DFT results

monoclinic YAg2Au8 [#12] / r²SCAN / V_zz at the Y nucleus: 1.51 ×10²¹ V/m² / EFG asymmetry parameter η at the Y site: 0.59 / V_zz at the Ag nucleus: -1.55 ×10²¹ V/m² / EFG asymmetry parameter η at the Ag site: 0.17
orthorhombic BaGa4O7 [#31], Mg_Ga defect, Wyckoff 4b, (x, y, z) = (0.25, 0.19, 0.48) / r2SCAN with HSE06 band edges / zero-phonon energy for electron capture at a centre of charge 0: 3.45 eV / Franck–Condon shift for electron capture at charge 0: 1.14 eV / ⟨ħω⟩ (e⁻ capture, initial q = 0): 48 meV / Huang–Rhys factor S (lower bound, electron capture, q = 0): 23.8 / classical CC-diagram barrier to nonradiative electron trapping by a defect of charge 0: 1.18 eV / PL peak position for radiative electron capture by the 0 charge state: 2.32 eV
SrCaMgPBi [Cmc21] / DD-r2SCANH / calculated band gap: 1.58 eV
trigonal Mg2Au3Ga [#164] / r²SCAN / rigidity modulus: 17.0 GPa / modulus of elasticity: 48.1 GPa / transverse contraction ratio: 0.42 / mass per unit volume: 11.4 g/cc / bulk modulus of elasticity: 96.9 GPa / universal anisotropy: 7.0
Ce2Pt2Pb [P4/mbm] / r²SCAN / total DOS at the Fermi energy calculated with SOC: 1.11 per eV per atom
monoclinic Bi2AlS4I [#12], biaxially strained by +2% in the (001) plane / HSE06 / calculated band gap: 2.22 eV
GeBiSbSe4, free-standing 2D crystal / HSE06 / calculated band gap: 0.39 eV
monoclinic Zr2Mn3Al [#12] / r²SCAN (remark: metallic, and in good metals electrons carry most of the heat) / K/μ: 1.14 / longitudinal sound velocity: 5.64 km/s / v_t: 3.59 km/s / average speed of sound: 3.94 km/s / T_Debye: 457 K / minimum lattice thermal conductivity κ_min: 1.1 W/m·K